{"compound": "Al2MnSeS3", "space_group": "P1, triclinic", "method": "r2SCAN", "effective electron mass at 2° to the c direction [mₑ]": 1.0, "electron effective mass at 7° from the normal to the ac plane [mₑ]": 1.9, "mn* at 20° to the bc-plane normal [mₑ]": 4.1}
{"compound": "Rb2Se3", "space_group": "Cmc2_1, orthorhombic", "method": "r²SCAN+rVV10", "electron m* (∥ a) [mₑ]": 0.26, "electron effective mass along c [mₑ]": 0.52, "electron effective mass along b [mₑ]": 4.6}
{"compound": "RbKYb2P2", "space_group": "P4mm", "method": "r²SCAN+rVV10", "electron mass m* in the basal (ab) plane [mₑ]": 0.99, "electron effective mass along c [mₑ]": 0.49}
{"compound": "TlErCdCl6", "space_group": "P-31c", "method": "r²SCAN+rVV10", "electron mass m* in the basal (ab) plane [mₑ]": 0.60, "electron effective mass along c [mₑ]": 1.5}
{"compound": "C4H6N4O", "space_group": "P2_1/c, monoclinic", "method": "r²SCAN+rVV10", "electron effective mass along b [mₑ]": 5.3, "conduction-band effective mass at 7° from [10−1] [mₑ]": 5.6, "conduction-band effective mass at 10° from [101] [mₑ]": 11}
{"compound": "C12H13NOS", "space_group": "P2_1, monoclinic", "method": "r²SCAN+rVV10", "electron effective mass along b [mₑ]": 5.7, "electron effective mass at 2° from the a axis [mₑ]": 11}
{"compound": "FrAmBr6", "space_group": "R-3m", "method": "r²SCAN+rVV10", "electron mass m* in the basal (ab) plane [mₑ]": 2.5, "electron effective mass along c [mₑ]": 1.5}
{"compound": "Cs6O2Te", "space_group": "P31m", "method": "r²SCAN+rVV10", "electron mass m* in the basal (ab) plane [mₑ]": 0.38, "electron effective mass along c [mₑ]": 0.34}